MgPd3Sb (space group #10) was studied in r2SCAN, where its partial DOS of Pd 4d states at E_F per eV and Pd atom equals 0.23, its partial DOS of Sb 5s states at E_F per eV and Sb atom equals 0.076 and its partial DOS of Sb 5p states at E_F per eV and Sb atom equals 0.47.
Within r2SCAN, CaLa2Au6 (space group #191) is found to have a partial DOS of Ca 3d states at E_F per eV and Ca atom of 0.43, a partial DOS of La 5d states at E_F per eV and La atom of 1.26, a partial DOS of La 4f states at E_F per eV and La atom of 0.17 and a partial DOS of Au 5d states at E_F per eV and Au atom of 0.065.